First-principles data

tetragonal Cs2Cu2TiSe4 (No. 132); r2SCAN+rVV10; conventional cell volume 483.1 Å³; number of atoms in the cell 18
triclinic NiSe6Br2 (No. 2); r2SCAN+rVV10; unit-cell volume (9 atoms) 233.6 Å³; volume per atom 25.96 Å³
C17H12Br2S5 (P-1); r2SCAN+rVV10; cell volume V (Z = 2) 935.3 Å³
hexagonal ThRu3Si2 (No. 191); r2SCAN+rVV10; unit-cell volume 97.44 Å³; number of atoms in the cell 6
La2MgMoO6 (P-1); DFT-r2SCAN; volume of the unit cell (10 atoms) 125.9 Å³
orthorhombic InAl2As3 (No. 36); DFT-r2SCAN; unit cell volume 588.9 Å³; number of formula units Z 4; volume per atom 24.54 Å³
TiSi (Fm-3m); DFT-PBEsol; unit cell volume (Z = 4) 127.9 Å³
Zr2MgAl (Pmmm); DFT (LDA); unit-cell volume 77.39 Å³; number of formula units Z 1; volume per atom 19.35 Å³
triclinic MgIO4(IO3) (No. 1); DFT-r2SCAN; cell volume V (20 atoms) 278.2 Å³
hexagonal Sn5W8O22 (No. 176); DFT-HSE06; unit-cell volume 972.3 Å³; number of atoms in the cell 70; volume per atom 13.89 Å³
monoclinic UMoO6 (No. 14); DFT-r2SCAN; volume of the conventional unit cell 532.2 Å³; number of formula units Z 4; volume per atom 16.63 Å³
tetragonal Pd3PtCu4 (No. 123); DFT-r2SCAN; cell volume (Z = 1) 106.5 Å³; volume per atom 13.31 Å³